First-principles data

| Formula | Symmetry | Method | Remark | Result | experimental value |
|---|---|---|---|---|---|
| KLiInCl3 | No. 11 | r2SCAN+rVV10 | - | energy above the ground-state hull 66 meV per atom; atomisation energy per atom 3.28 eV atom⁻¹; D_calc 2.61 g/cm³ | - |
| RbNa2PSe4 | No. 114 | r2SCAN+rVV10 | - | energy above the ground-state hull 0.0 meV per atom; atomisation energy per atom 3.14 eV atom⁻¹; D_calc 3.71 g/cm³ | - |
| Cu2FeAlO4 | No. 164 | r2SCAN+U | - | energy above the ground-state hull 28 meV per atom; D_calc 5.35 g/cm³ | - |
| Tl3RuCl7 | No. 8 | r2SCAN+rVV10 | - | energy above the ground-state hull 80 meV per atom; atomisation energy per atom 3.10 eV atom⁻¹; D_calc 5.22 g/cm³; spin-orbit-corrected formation energy per atom -0.969 eV atom⁻¹ | - |
| K3InBr4 | No. 139 | r2SCAN+rVV10 | - | energy above the ground-state hull 17 meV per atom; atomisation energy per atom 3.07 eV atom⁻¹; D_calc 3.27 g/cm³ | - |
| DyErY2N4 | No. 10 | r2SCAN | 4f levels left out | energy above the ground-state hull 3 meV per atom; D_calc 8.08 g/cm³ | - |
| K2PoCl8 | No. 12 | r2SCAN+rVV10 | - | energy above the ground-state hull 52 meV per atom; atomisation energy per atom 2.65 eV atom⁻¹; D_calc 2.62 g/cm³; spin-orbit-corrected formation energy per atom -1.252 eV atom⁻¹ | - |
| W3Se4S2 | No. 187 | r2SCAN+rVV10 | - | energy above the ground-state hull 21 meV per atom; atomisation energy per atom 5.38 eV atom⁻¹; D_calc 8.44 g/cm³; spin-orbit-corrected formation energy per atom -0.670 eV atom⁻¹ | - |
| Na3IBr6 | No. 14 | r2SCAN+rVV10 | - | energy above the ground-state hull 71 meV per atom; atomisation energy per atom 2.40 eV atom⁻¹; D_calc 3.69 g/cm³; spin-orbit-corrected formation energy per atom -1.025 eV atom⁻¹ | - |
| ZnCoSnO4 | No. 74 | r2SCAN+U | - | energy above the ground-state hull 0.0 meV per atom; D_calc 6.29 g/cm³; spin-orbit-corrected formation energy per atom -1.695 eV atom⁻¹ | - |
| C9H6F3N | No. 14 | r2SCAN+rVV10 | - | energy above the ground-state hull 321 meV per atom; atomisation energy per atom 5.14 eV atom⁻¹; D_calc 1.64 g/cm³ | - |
| Mg3CdBr8 | No. 166 | r2SCAN+rVV10 | - | energy above the ground-state hull 5 meV per atom; atomisation energy per atom 3.09 eV atom⁻¹; D_calc 4.19 g/cm³ | - |
| RbSbClF3 | No. 2 | r2SCAN | - | energy above the ground-state hull 0.0 meV per atom; atomisation energy per atom 3.65 eV atom⁻¹; D_calc 3.85 g/cm³; spin-orbit-corrected formation energy per atom -2.436 eV atom⁻¹ | - |
| BaAl2Si2O8 | P21/c | r2SCAN | - | energy above the ground-state hull 0.0 meV per atom; atomisation energy per atom 6.45 eV atom⁻¹; D_calc 3.33 g/cm³ | density 3.31 g/cm³ (paracelsian, single crystal) |
| Li2BiPuO6 | R-3 | r2SCAN | - | energy above the ground-state hull 42 meV per atom; atomisation energy per atom 4.65 eV atom⁻¹; D_calc 7.24 g/cm³; spin-orbit-corrected formation energy per atom -2.083 eV atom⁻¹ | - |
| C40H28CuN2O6 | No. 2 | r2SCAN+rVV10 | - | energy above the ground-state hull 229 meV per atom; atomisation energy per atom 5.36 eV atom⁻¹; D_calc 1.58 g/cm³ | - |